| Compound | Space group | Case | Method | Volume [Å³/atom] |
|---|---|---|---|---|
| Ga<sub>3</sub>Ir<sub>2</sub>Fe | P4/mmm | - | PBEsol | 13.0 |
| AuAgIn3Sn | Pmm2 | at 4.5 GPa | GAM | 25.0 |
| La3Pt2Au3Bi | P-62m | - | PBEsol | 23.4 |
| monoclinic CoHo₂C | P2₁/m, No. 11 | - | r2SCAN | 18.2 |
| ReSc<sub>3</sub>B<sub>7</sub> | Cmcm | - | r2SCAN | 10.3 |
| Co<sub>2</sub>CsCl<sub>6</sub> | C2/m | - | r²SCAN+U+rVV10 | 25.9 |
| WNbNaO<sub>6</sub> | P-42<sub>1</sub>m | +0.5% equibiaxial strain in (001) | r2SCAN | 12.5 |
| V<sub>5</sub>Te<sub>8</sub> | C2/m | - | r2SCAN | 25.4 |